Computed values

Q: What does r2SCAN+rVV10 give for BaKSb [P-62m]?
A: The net magnetic moment μ is 0.00 μ_B/atom.

Q: What does r2SCAN give for I2Lu2P [P-3m1]?
A: The line resistivity at 8 nm linewidth and 300 K (square cross-section, r2SCAN) is 39.5 μΩ cm.

Q: What does PBE give for Na3GdCl6 [R-3]?
A: The E_form is -2.05 eV atom⁻¹.

Task: estimate the r2SCAN+D4 result for As2Xe [P63/mmc].
Answer: net magnetic moment μ 0.00 μ_B/atom